crystal  symmetry  case  functional  remark  result
SnSi3Ge4  P3m1  at 0.5 GPa  rSCAN  -  density of states N(E) averaged over approximately E<sub>F</sub> ± 0.2 eV 0.073 states/eV per atom
Al3 Cu3 Mo1 Nb1  Pmm2, orthorhombic  uniaxial strain ∥ [001]: +2.4%, transverse dimensions constant  OFR2  -  density of states N(E) averaged over approximately E<sub>F</sub> ± 0.2 eV 0.587 states/eV per atom
Ru1 Ta2  I4/mcm, tetragonal  -  MS-PBEl  -  density of states N(E) averaged over approximately E<sub>F</sub> ± 0.2 eV 0.928 states/eV per atom
Hf1 Mg1 Zn1  P4/nmm, tetragonal  -  DFT-PBEsol  -  density of states N(E) averaged over approximately E<sub>F</sub> ± 0.2 eV 0.598 states/eV per atom
Al2 C1 In1  R-3m, rhombohedral  -  MS2  -  density of states N(E) averaged over approximately E<sub>F</sub> ± 0.2 eV 0.122 states/eV per atom
B2 Cu2 Mg1  I4/mmm, tetragonal  -  DFT-HSE06  -  density of states N(E) averaged over approximately E<sub>F</sub> ± 0.2 eV 0.207 states/eV per atom
Fe5 Mn2 Ti1  I4/mmm, tetragonal  5 GPa  DFT-r2SCAN  doubtful: it relaxed to a cell whose proportions differ from the given one's by over 8%  density of states N(E) averaged over approximately E<sub>F</sub> ± 0.2 eV 0.756 states/eV per atom; spin polarization P close to the Fermi level -38.72 %; largest local spin magnetic moment μ<sub>spin</sub> 3.493 Bohr magnetons; orbital moment of the most magnetic element 0.047 Bohr magnetons
2H-Ag  -  -  HSEsol  -  density of states N(E) averaged over approximately E<sub>F</sub> ± 0.2 eV 0.246 states/eV per atom; avg. Fermi velocity v<sub>F</sub> 14.48 10⁵ m/s
N4 Ru1 Ti1 V2  P3m1, trigonal  -  DFT-PBEsol  -  density of states N(E) averaged over approximately E<sub>F</sub> ± 0.2 eV 0.499 states/eV per atom
Cr2 Si2 Y1  I4/mmm, tetragonal  -  AM05  -  density of states N(E) averaged over approximately E<sub>F</sub> ± 0.2 eV 0.432 states/eV per atom; largest local spin magnetic moment μ<sub>spin</sub> 1.633 Bohr magnetons
Hf3IrAu2Al3  P-62m  (10-10) surface, 11.6 Å film  DFT-PBEsol  -  density of states N(E) averaged over approximately E<sub>F</sub> ± 0.2 eV 0.524 states/eV per atom
Ag1 Ni2 Sb1  P4/mmm, tetragonal  -  MS0  -  density of states N(E) averaged over approximately E<sub>F</sub> ± 0.2 eV 0.583 states/eV per atom; avg. Fermi velocity v<sub>F</sub> 4.891 10⁵ m/s
Cu3 Sn1  Pm-3m, cubic  -  DFT-HSE06  -  density of states N(E) averaged over approximately E<sub>F</sub> ± 0.2 eV 0.247 states/eV per atom; avg. Fermi velocity v<sub>F</sub> 12.88 10⁵ m/s
L12 Pt<sub>3</sub>Al  -  (110)-plane biaxial strain: -0.8%  HISS+SOC  -  density of states N(E) averaged over approximately E<sub>F</sub> ± 0.2 eV 0.460 states/eV per atom; avg. Fermi velocity v<sub>F</sub> 4.331 10⁵ m/s; total energy per atom referenced to zero strain 2.205 meV atom⁻¹; ⟨σ<sub>∥</sub>⟩ (tension positive) -3.337 GPa
Ag3 Rh1 Sr4  R-3m, rhombohedral  -  DFT-HSE06  -  density of states N(E) averaged over approximately E<sub>F</sub> ± 0.2 eV 0.458 states/eV per atom; VRH shear modulus G 14.94 GPa; Hill Young's modulus E<sub>H</sub> 38.68 GPa; single-crystal elastic constant C11 49.07 GPa; single-crystal elastic constant C12 24.00 GPa; single-crystal elastic constant C13 20.01 GPa
B2 Cr1 Mn1  Amm2, orthorhombic  at the lattice parameters of WCrB<sub>2</sub>  DFT-r2SCAN  -  density of states N(E) averaged over approximately E<sub>F</sub> ± 0.2 eV 0.426 states/eV per atom; avg. Fermi velocity v<sub>F</sub> 2.286 10⁵ m/s; spin polarization P close to the Fermi level 44.01 %; largest local spin magnetic moment μ<sub>spin</sub> 3.035 Bohr magnetons
hexagonal ZrO  -  under biaxial strain of +1.5% in the (0001) plane, other dimensions fixed  TPSS  -  density of states N(E) averaged over approximately E<sub>F</sub> ± 0.2 eV 0.058 states/eV per atom
Ni1 Ru2 W1  P4/mmm, tetragonal  uniaxial strain ∥ [001]: +2%, transverse dimensions constant  r2SCAN-L  -  density of states N(E) averaged over approximately E<sub>F</sub> ± 0.2 eV 0.651 states/eV per atom; avg. Fermi velocity v<sub>F</sub> 4.245 10⁵ m/s; total energy per atom referenced to zero strain 6.315 meV atom⁻¹; uniaxial stress (+ tensile, − compressive) 7.790 GPa
Al1 B2  P6/mmm, hexagonal  ε_[0001] = -0.5%, uniaxial  DFT-r2SCAN  -  density of states N(E) averaged over approximately E<sub>F</sub> ± 0.2 eV 0.114 states/eV per atom; total energy per atom referenced to zero strain 0.299 meV atom⁻¹; uniaxial stress (+ tensile, − compressive) -2.527 GPa
Au1 Ba2 Mg1  R3m, rhombohedral  (11-20) face, 19.0 Å thick  SCAN+rVV10  -  density of states N(E) averaged over approximately E<sub>F</sub> ± 0.2 eV 0.894 states/eV per atom
Nb4CrN5  I4/m  -  DFT-PBEsol  -  density of states N(E) averaged over approximately E<sub>F</sub> ± 0.2 eV 0.437 states/eV per atom; spin polarization P close to the Fermi level 20.71 %; largest local spin magnetic moment μ<sub>spin</sub> 2.305 Bohr magnetons
Ga1 Mn1 Rh2  Fm-3m, cubic  -  DFT-HSE06  -  density of states N(E) averaged over approximately E<sub>F</sub> ± 0.2 eV 0.256 states/eV per atom; spin polarization P close to the Fermi level 2.22 %; largest local spin magnetic moment μ<sub>spin</sub> 4.189 Bohr magnetons
Cr8 Ta1  I4/mmm, tetragonal  -  DFT-PBEsol  -  density of states N(E) averaged over approximately E<sub>F</sub> ± 0.2 eV 0.620 states/eV per atom
Mn1 Rh1  R-3m, rhombohedral  -  DFT-r2SCAN  not the ground state; doubtful  density of states N(E) averaged over approximately E<sub>F</sub> ± 0.2 eV 1.171 states/eV per atom; avg. Fermi velocity v<sub>F</sub> 3.657 10⁵ m/s
Fe2 Ge2 Yb1  I4/mmm, tetragonal  (100) face, 7.7 Å thick  DFT-HSE06  -  density of states N(E) averaged over approximately E<sub>F</sub> ± 0.2 eV 0.287 states/eV per atom; spin polarization P close to the Fermi level 16.62 %
Au1 Li1 Ti1  I4mm, tetragonal  at the lattice parameters of TiPdAu  DFT (LDA)  -  density of states N(E) averaged over approximately E<sub>F</sub> ± 0.2 eV 1.006 states/eV per atom; avg. Fermi velocity v<sub>F</sub> 1.314 10⁵ m/s; largest local spin magnetic moment μ<sub>spin</sub> 0.000 Bohr magnetons
Ag2 Co1 Cu3  P-3m1, trigonal  (10-10) face, 9.2 Å thick  DFT (LDA)  -  density of states N(E) averaged over approximately E<sub>F</sub> ± 0.2 eV 0.599 states/eV per atom; spin polarization P close to the Fermi level -46.75 %; largest local spin magnetic moment μ<sub>spin</sub> 1.551 Bohr magnetons
As1 S1  Fm-3m, cubic  -  r2SCAN+D3(BJ)  -  density of states N(E) averaged over approximately E<sub>F</sub> ± 0.2 eV 0.589 states/eV per atom; avg. Fermi velocity v<sub>F</sub> 12.10 10⁵ m/s; total energy with respect to the C2/c structure 411.5 meV atom⁻¹
C3 Hf4 S1  Cmmm, orthorhombic  -  DFT (LDA)  -  density of states N(E) averaged over approximately E<sub>F</sub> ± 0.2 eV 0.240 states/eV per atom
Ni1 Sn2  Fm-3m, cubic  -  DFT-HSE06  -  density of states N(E) averaged over approximately E<sub>F</sub> ± 0.2 eV 0.312 states/eV per atom; avg. Fermi velocity v<sub>F</sub> 10.66 10⁵ m/s
C1 Si4 Sn1  Imm2, orthorhombic  -  DFT-r2SCAN  -  density of states N(E) averaged over approximately E<sub>F</sub> ± 0.2 eV 0.115 states/eV per atom
Ag1 Ga5 Zr1  P4/mmm, tetragonal  -  DFT-HSE06  -  density of states N(E) averaged over approximately E<sub>F</sub> ± 0.2 eV 0.262 states/eV per atom